[PET-OMat-S (machine-learned potential)] rhombohedral CoPd (space group R-3m): conventional cell volume (hexagonal axes, Z = 3) = 80.17 Å³
[MS-B86bl] cubic LiNbRhIn (space group F-43m): unit cell volume = 251.0 Å³, number of formula units Z = 4, volume per atom = 15.69 Å³
[DFT (PBE)] LiY3Pd2Mg2 (space group R-3m): cell volume (hexagonal axes, 24 atoms) = 572.9 Å³
[r2SCAN meta-GGA] tetragonal NbN (space group I41md): unit cell volume = 86.94 Å³, number of atoms in the cell = 8, volume per atom = 10.87 Å³